First-principles data

Ge15P8Te3Br in Pm-3n by r2SCAN+rVV10 → unit-cell volume 1113 Å³, number of atoms in the cell 54